Computed values

crystal & symmetry & case & measured & functional & remark & result \\
\hline
W-Ru-Al compound WRu₄Al₃ & I4/mmm, No. 139 & -1.5% uniaxial strain along [100] & - & DFT-HSE06 & - & lowest optical phonon at the zone centre (negative if imaginary) 144.5 cm⁻¹ \\
TiVIr2 & Cmcm & 193Ir Mössbauer spectrum & - & DFT-r2SCAN & - & isomer shift against Ir metal (Ir) 1.21 mm/s \\
α-niobium dioxide & I4₁/a, No. 88 & - & - & DFT-r2SCAN & - & elastic constant (C16) -0.3 GPa \\
La-Ga compound La₄Ga₃ & R3̄m, No. 166 & - & - & DFT-r2SCAN & - & plasma frequency 2.55 eV; rms Fermi velocity 2.56 ×10⁵ m/s; resistivity times mean free path 20.7 ×10⁻¹⁶ Ω m²; lowest plasma frequency 2.42 eV; highest plasma frequency 2.62 eV; resistivity times mean free path along best axis 20.1 ×10⁻¹⁶ Ω m² \\
MnZrSe₃ (manganese zirconium selenide) & C2/m, No. 12 & - & - & DFT-r2SCAN & - & mean Bader charge (Mn) 1.21 e; mean Bader charge (Zr) 2.05 e; mean Bader charge (Se) -1.09 e \\
RbMgAs (rubidium magnesium arsenide) & P4/nmm, No. 129 & - & - & PBEsol+D3(BJ) & - & elastic Debye temperature 239.4 K \\
Y-Ir-Zn compound Y₅Ir₄Zn & P4/mmm, No. 123 & - & - & DFT-r2SCAN & - & unscreened plasma energy of free electrons 3.69 eV; least unscreened plasma energy over polarisations 2.96 eV; lowest plasmon 11.24 eV; plasmonic quality −ε1/ε2 at 633 nm 0.86; sunlight absorbed by an opaque piece 37 %; daylight through a 10 nm film 44 % \\
MgMnO₄ (magnesium manganese oxide) & C222₁, No. 20 & - & - & DFT-r2SCAN & - & Curie temperature 214 K; mean field temperature 281 K; Curie Weiss temperature 281 K; magnon bandwidth 235 meV \\
MgLa2 & P4/mmm & (110) surface, 5.3 Å film & - & DFT-r2SCAN & - & surface energy 0.76 J/m2 \\
Cu2CdSiS4 & Pc & on the lattice of Cu2ZnSiS4 & - & DFT-PBEsol & without LO-TO splitting & highest zone-center phonon 547 cm-1 \\
Cmc21 SrBi2Ta2O9(100) on Fm-3m MgS(100) & - & - & - & r2SCAN+rVV10 & - & work of separation 1.15 J/m²; shortest distance across 2.01 Å; interface dipole 1.57 eV \\
Na₂Mg₂SbP & P4mm, No. 99 & - & - & DFT-r2SCAN & - & hole mass (in the ab plane) 0.38 m_e; hole mass (along c) 4.5 m_e \\
TiMn2Al5 & I4/mmm & - & - & DFT-r2SCAN & - & states at the Fermi level per eV per atom of its element (Ti 3d) 0.48; states at the Fermi level per eV per atom of its element (Mn 3d) 0.54; states at the Fermi level per eV per atom of its element (Al 3p) 0.088 \\
Na₅PO₄Te & P4/nmm, No. 129 & - & - & DFT-PBEsol & - & calculated band gap 2.67 eV \\
Fe4CoPt3 & I4/mmm & - & - & DFT-r2SCAN & - & magnetic moment 1.93 μB/atom \\
Mn-Fe-Ir compound Mn₂FeIr & I4/mmm, No. 139 & - & - & r2SCAN+SOC & - & magnetic anisotropy constant 3.74 MJ/m³; magnetic anisotropy energy 0.41 meV per magnetic atom \\
MnCo2Ge & Fm-3m & +0.8% uniaxial strain along [111] & unstrained MnCo2Ge (L21, Fm-3m): ordered moment 3.6 μB (for Mn) & DFT-HSE06 & - & density of states within about 0.2 eV of the Fermi level 0.498 states/eV per atom; spin polarisation near the Fermi level -34.13 %; largest spin moment on one atom 3.675 μB; energy relative to the unstrained cell 0.563 meV/atom; uniaxial stress, positive in tension 1.635 GPa \\
C₁₆H₁₃NO₅ & P1̄, No. 2 & - & - & DFT-r2SCAN & - & r2SCAN gap without the coupling 1.67 eV \\
C₈H₄FNO₂ & P2₁/c, No. 14 & - & - & r2SCAN+rVV10 & - & electrons per atom (filled shells, C 2p) 2.5; band centre from the valence band top (filled shells, C 2p) -5.09 eV; electrons per atom (filled shells, H 1s) 0.6; band centre from the valence band top (filled shells, H 1s) -5.96 eV; electrons per atom (filled shells, O 2p) 4.6; band centre from the valence band top (filled shells, O 2p) -3.90 eV \\
Ti-Pt-Zn compound Ti₃PtZn₂ & P4mm, No. 99 & - & - & DFT-PBEsol & - & formation energy -0.43 eV/atom \\
Mg₂Ag₇InSb₂ (magnesium silver indium antimonide) & Cmmm, No. 65 & - & - & DFT-r2SCAN & - & width of hyperbolic range 0.00 eV; mean interband ε2 from 800 to 2500 nm 50 \\
Y-Pt-Ag compound Y₂PtAg & P2₁/m, No. 11 & - & - & DFT-r2SCAN & metallic, and in good metals electrons carry most of the heat & bulk over shear modulus 3.41; longitudinal sound speed 3.77 km/s; transverse sound speed 1.73 km/s; mean sound speed 1.95 km/s; Debye temperature 204 K; minimum lattice thermal conductivity 0.49 W/(m K) \\
D022-type trinickel aluminide & - & - & - & DFT-r2SCAN & - & lowest optical phonon at the zone centre (negative if imaginary) 200.8 cm⁻¹ \\
Ba₂Cu₂ZrS₅ (barium copper zirconium sulfide) & C2/m, No. 12 & - & - & DFT-r2SCAN & - & formation energy -1.68 eV/atom \\
ZnSc₅Se₄ (zinc scandium selenide) & I4/m, No. 87 & - & - & DFT-r2SCAN & - & resistivity times mean free path along worst axis 34.3 ×10⁻¹⁶ Ω m² \\
Li₂PbThCl₈ (lithium lead thorium chloride) & P1̄, No. 2 & - & - & r2SCAN+rVV10 & - & energy above hull 84 meV/atom; cohesive energy 4.00 eV/atom; density 3.67 g/cm³; formation energy with spin-orbit coupling -2.042 eV/atom \\
Cu₃Sn₂O₅ (copper tin oxide) & C2/m, No. 12 & - & - & r2SCAN+rVV10 & - & density 7.18 g/cm³; energy above competing phases 150 meV/atom; cohesive energy 4.54 eV/atom; states at Fermi level 0.15 per eV per atom \\
HgSbF6 & P42/mcm & - & - & DFT-r2SCAN & - & energy above hull 87 meV/atom; cohesive energy 3.16 eV/atom; density 5.59 g/cm³; formation energy with spin-orbit coupling -2.111 eV/atom \\
Sr-Al compound SrAl₁₂ & I4/mmm, No. 139 & - & - & DFT-r2SCAN & - & states at the Fermi level per eV per atom of its element (Sr 4d) 0.41; states at the Fermi level per eV per atom of its element (Al 3p) 0.27 \\
Pd2B & Pnnm & -1% uniaxial strain along [001] & - & DFT-r2SCAN & without LO-TO splitting & highest zone-center phonon 578 cm-1 \\
sillenite Bi₁₂GeO₂₀ & - & Geᵢ, in the growth that favours it most & - & r2SCAN with HSE06 band edges & - & formation energy with Fermi level at valence band top (charge +4) -4.61 eV; formation energy with Fermi level at valence band top (charge +3) -2.88 eV; formation energy with Fermi level at valence band top (charge +2) -1.88 eV; formation energy with Fermi level at valence band top (charge +1) 1.62 eV; formation energy with Fermi level at valence band top (charge 0) 4.55 eV; formation energy with Fermi level at valence band top (charge -1) 8.20 eV \\
P42/mnm CoGa3(100) on Fm-3m Cu(100), fit 4 & - & - & - & r2SCAN+rVV10 & - & work of separation 2.56 J/m²; shortest distance across 2.36 Å; contact potential -0.177 eV \\